## InGaAl₂AsP₂Sb (space group Pm, no. 6), applied [001]–[010] shear of +0.75%
GGA-PBEsol results
remark: doubtful: the gap is so narrow that the bands may be inverted
hole effective mass (harmonic mean over directions): 0.159 m0

## K2RuSb2 (space group Ibam)
HSE results
calculated E_g: 0.00 eV

## MnFe₂CoNi₈ (space group Pmm2, no. 25), -0.8% (010) biaxial strain
GGA-PBEsol results
calculated E_g: 0.00 eV

## hcp Y (space group P63/mmc)
GGA-PBEsol results
remark: without LO-TO splitting
highest optical phonon frequency at Γ: 157 cm^-1

## Li4BaZn (space group Cmcm)
r²SCAN results
volume per atom: 26.0 Å^3/atom

## CsTlPo2 (space group I4/mcm)
HSE results
calculated minimum vertical gap between the valence and conduction bands: 1.06 eV

## InAuPdCu (space group P3m1, no. 156)
SevenNet-0 (machine-learned potential) results
lowest Γ-point phonon frequency excluding acoustic modes (imaginary reported as negative): 91.77 cm^-1

## CaIr₃Ge₂ (space group P6/mmm, no. 191)
r²SCAN results
crystal density: 12.24 g/cm3
cohesive energy: 5.76 eV per atom
electronic density of states at the Fermi level N(E_F): 0.40 per eV per atom

## AlB₂P₃ (space group I4̄m2, no. 119)
PET-MAD-S 1.6 (machine-learned potential) results
shear modulus (VRH average): 95.62 GPa
isotropic Young's modulus in the Voigt–Reuss–Hill (VRH) scheme: 229.2 GPa
elastic tensor component C11: 254.7 GPa
elastic tensor component C12: 36.76 GPa
elastic tensor component C13: 73.81 GPa
elastic tensor component C33: 265.3 GPa

## Mg(OH)2 (space group Cmc21)
r2SCAN+rVV10 results
crystal density: 2.53 g/cm3
cohesive energy: 4.31 eV per atom
experiment: Mg(OH)2 (P-3m1): cohesive energy 2007 kJ/mol (standard enthalpy of atomisation); Mg(OH)2 (brucite, P-3m1): density 2.368 g/cm³ (at STP)

## B2 ScAg, under 10 GPa pressure
GGA-PBEsol results
remark: doubtful
bulk resistivity at room temperature: 19.4 μΩ·cm

## NbPt₃ (space group Pmmn, no. 59)
r²SCAN results
spin polarization P of the electric current (P < 0 for minority spin): 0.0 %
smallest unscreened plasma frequency for any polarisation direction: 2.77 eV
largest plasma energy ħω_p along any direction: 4.17 eV
ρ_0λ: 15.2 10⁻¹⁶ Ω m²
resistivity × electron MFP, best axis: 12.0 10⁻¹⁶ Ω m²
product of bulk resistivity and mean free path along the least favourable axis: 26.3 10⁻¹⁶ Ω m²

## cubic rubidium telluride
GGA-PBEsol results
lowest Γ-point phonon frequency excluding acoustic modes (imaginary reported as negative): 71.86 cm^-1
orientationally averaged electronic relative permittivity ε_r,∞: 3.522
orientationally averaged refractive index in the long-wavelength limit: 1.877
extraordinary minus ordinary refractive index: 0.000

## beta-silicon carbide
GGA-PBEsol results
lattice constant a: 4.359 angstrom
crystal density: 3.215 g/cm3
avg. NN distance r_NN: 1.888 angstrom
min. Si–1NN distance: 1.888 angstrom
longest Si bond length in the first coordination shell: 1.888 angstrom
experiment: a = 4.36 Å (3C, 300 K), density 3.21 g/cm³ (β (3C), 293 K)

## La₂Th (space group P3̄m1, no. 164)
r²SCAN results
magnetic moment per atom: 0.00 Bohr magnetons per atom

## Ge2Se3 (space group Cmc21)
r2SCAN+rVV10 results
volume per atom: 29.0 Å^3/atom